crystal  symmetry  system  theory  result
LaNi$_4$Al  #65  -  r²SCAN  electric field gradient V$_{zz}$ at La 6.88 ×10²¹ V/m²; La-site field-gradient asymmetry parameter 0.88; magnitude of e²qQ/h at the La site 34.3 MHz; highest nuclear quadrupole resonance frequency of lanthanum 6.73 MHz; electric field gradient V$_{zz}$ at Al 2.31 ×10²¹ V/m²; Al-site field-gradient asymmetry parameter 0.86
AgTaO2(SeO3)  Pbcm  -  r²SCAN  average volume of silver atoms by Bader partitioning 19.3 Å3; average volume of tantalum atoms by Bader partitioning 9.2 Å3; average volume of selenium atoms by Bader partitioning 15.1 Å3; average volume of oxygen atoms by Bader partitioning 14.2 Å3
rhenium tetraboride  #194  -  PBE0  volume 8 Å^3/atom
Co$_3$Si  #194  uniaxially strained by -1.2% along [0001]  GGA-PBEsol  softest optical mode frequency at q = 0 (negative if unstable) 46.32 cm^-1
Ca$_2$Au$_4$Zn$_3$In  #115  -  r²SCAN  number of electrons in occupied 5d states per Au atom 9.8; gold 5d band centre (filled states only, Fermi level at zero) -4.88 eV; number of electrons in occupied 3d states per Zn atom 10; zinc 3d band centre (filled states only, Fermi level at zero) -7.56 eV; number of electrons in occupied 5s states per In atom 1.6; indium 5s band centre (filled states only, Fermi level at zero) -5.66 eV
GaBNP  #156  -  GW (G₀W₀@PBE)  computed band-gap energy 1.5 eV
HgZn$_2$S$_2$Se  #160  -  Stillinger-Weber (force field)  second-order elastic constant C$_{44}$ 25.05 GPa; ν (Hill average) 0.348; aggregate compressional wave velocity V$_P$ 4.347 km s⁻¹; transverse sound velocity v$_t$ of the polycrystalline aggregate 2.097 km s⁻¹; elastic Debye temperature θ$_D$ 249.2 K
Zr$_2$Pd$_2$AlSb  #122  holes  HSE06 with spin–orbit coupling  absolute Seebeck coefficient S(T = 900 K) at doping level N = 1e+18 cm⁻³ -209 μV K⁻¹; absolute Seebeck coefficient S(T = 900 K) at doping level N = 1e+19 cm⁻³ 358 μV K⁻¹; absolute Seebeck coefficient S(T = 900 K) at doping level N = 1e+20 cm⁻³ 396 μV K⁻¹; absolute Seebeck coefficient S(T = 900 K) at doping level N = 1e+21 cm⁻³ 202 μV K⁻¹
Tl3Ho3PaS8  R-3m  -  r2SCAN+rVV10  splitting between the top valence band and the next same-spin band 1.23 eV
BaTi$_8$O$_{16}$  #15  -  r2SCAN+U  electron effective mass along the b axis 4.1 m₀; electron m* at 15° relative to the a axis 9.6 m₀; electron m* at 15° relative to the a–b plane normal 37 m₀
C$_6$H$_9$GdO$_9$  #4  recoil-free γ-ray resonance absorption by gadolinium-155  r2SCAN+rVV10  Gd isomer shift relative to the SmPd$_3$ source 0.60 mm/s; Mössbauer quadrupole coupling of gadolinium -1.95 mm/s; electric field gradient V$_{zz}$ at Gd -4.44 ×10²¹ V/m²; Gd-site field-gradient asymmetry parameter 0.58
MnSnO$_4$  #65  T = 300 K  r2SCAN+U  lattice contribution to the thermal conductivity parallel to a 38 W/m-K; κ$_L$,b 26 W/m-K; κ$_L$ along c 55 W/m-K
Cs4SmTb3Se8  R-3m  -  r2SCAN+rVV10  ΔE$_{hull}$ 3 meV atom⁻¹; mass density 5.74 g cm⁻³
Zr$_4$Co$_7$Ga$_6$  #229  -  r²SCAN  closest Co–Ga contact distance 2.48 Å; closest Zr–Co contact distance 2.80 Å
AgScHfS4  Imma  -  r²SCAN  effective mass of electrons 0.43 m₀
Ru5CuGa6  Immm  -  r²SCAN  number of electrons in occupied 4d states per Ru atom 7.5; ruthenium 4d band centre (filled states only, Fermi level at zero) -2.11 eV; number of electrons in occupied 3d states per Cu atom 9.7; copper 3d band centre (filled states only, Fermi level at zero) -3.32 eV; number of electrons in occupied 4s states per Ga atom 1.0; gallium 4s band centre (filled states only, Fermi level at zero) -7.53 eV